Calculated properties

At the GGA-PBEsol level, RhPt5Al4 (space group P4/mmm) shows a unit cell volume of 142.5 Å³, a number of atoms in the cell of 10 and a volume per atom of 14.25 Å³.
At the GGA-PBEsol level, In₄BSb₅ (space group Imm2) shows a cell volume V of 611.7 Å³, a number of formula units Z of 2 and a volume per atom of 30.58 Å³.